Calculated properties

We ran PET-OMat-S+D3(BJ) (machine-learned potential) on SrCaO2 (space group I41/amd) and found that its unit-cell volume is 248.0 Å³ and its number of formula units Z is 4.
When Ta9Cu (space group Cmmm) is calculated with GGA-PBEsol, the unit-cell volume is 341.1 Å³ and the number of atoms in the cell is 20.
When Ba2CuAu (space group R3m) is calculated with PET-OMat-S (machine-learned potential), the unit-cell volume (hexagonal axes) is 477.8 Å³, the number of formula units Z is 3 and the volume per atom is 39.81 Å³.
When PbPd2Sc (space group Fm-3m) is calculated with r²SCAN, the unit-cell volume (Z = 4) is 293.7 Å³.
We ran GGA-PBE on InP (indium monophosphide) (space group R-3m) and found that its unit-cell volume (hexagonal axes, Z = 6) is 319.6 Å³.
When Pd4Ni3La2 (space group Fmmm) is calculated with MACE-MPA-0 (machine-learned potential), the unit-cell volume (Z = 4) is 631.1 Å³.
We ran GGA-PBE on AlInPAs (space group Pmn2_1) and found that its unit-cell volume (8 atoms) is 199.1 Å³.
We ran SevenNet-l3i5+D3(BJ) (machine-learned potential) on SiBr3 (space group R-3) and found that its unit-cell volume (hexagonal axes) is 812.6 Å³, its number of formula units Z is 6 and its volume per atom is 33.86 Å³.